Computed values

Crystal  Space group  Theory  Result
Fe3Ni13  P-6m2  r2SCAN meta-GGA  volume per atom 11 Å^3/atom
Fe3NiB2  Fmm2  r2SCAN meta-GGA  formation enthalpy -0.2 eV per atom